DFT results

tetragonal Y2Rh5Al2Sn (P4/mbm) was studied in r2SCAN, where its ε_2^inter(0.5 eV) equals 50, its ε_2^inter(0.75 eV) equals 42, its ε_2^inter(1 eV) equals 50, its ε_2^inter(1.25 eV) equals 32, its ε_2^inter(1.5 eV) equals 27 and its ε_2^inter(2 eV) equals 19.
Within r2SCAN, MgPtAl (P-62m) is found to have an ε_2^inter(0.5 eV) of 102, an ε_2^inter(0.75 eV) of 72, an ε_2^inter(1 eV) of 39, an ε_2^inter(1.25 eV) of 40, an ε_2^inter(1.5 eV) of 30 and an ε_2^inter(2 eV) of 21.
Within r2SCAN, TiTaFe2 (P4/mmm) is found to have an ε_2^inter(0.5 eV) of 21, an ε_2^inter(0.75 eV) of 19, an ε_2^inter(1 eV) of 21, an ε_2^inter(1.25 eV) of 25, an ε_2^inter(1.5 eV) of 27 and an ε_2^inter(2 eV) of 24.
Within r2SCAN, tetragonal Sc5CoPd4 (P4/mmm) is found to have an ε_2^inter(0.5 eV) of 36, an ε_2^inter(0.75 eV) of 26, an ε_2^inter(1 eV) of 19, an ε_2^inter(1.25 eV) of 13, an ε_2^inter(1.5 eV) of 9.0 and an ε_2^inter(2 eV) of 7.3.
Within r2SCAN, orthorhombic BaSrPtAg (Amm2) is found to have an ε_2^inter(3 eV) of 8.7 and an ε_2^inter(5 eV) of 3.7.
Within r2SCAN, cubic LaTa4O12 (Im-3m) is found to have an ε_2^inter(0.5 eV) of 14, an ε_2^inter(0.75 eV) of 2.4, an ε_2^inter(1 eV) of 1.2, an ε_2^inter(1.25 eV) of 0.79, an ε_2^inter(1.5 eV) of 0.25 and an ε_2^inter(2 eV) of 0.23.
Within r2SCAN, cubic Y4AsS3 (Pm-3m) is found to have an ε_2^inter(0.5 eV) of 25, an ε_2^inter(0.75 eV) of 4.6, an ε_2^inter(1 eV) of 2.3, an ε_2^inter(1.25 eV) of 1.5, an ε_2^inter(1.5 eV) of 1.2 and an ε_2^inter(2 eV) of 1.0.
ZrRhCuAl (F-43m) was studied in r2SCAN, where its ε_2^inter(0.5 eV) equals 29, its ε_2^inter(0.75 eV) equals 7.3, its ε_2^inter(1 eV) equals 26, its ε_2^inter(1.25 eV) equals 36, its ε_2^inter(1.5 eV) equals 17 and its ε_2^inter(2 eV) equals 10.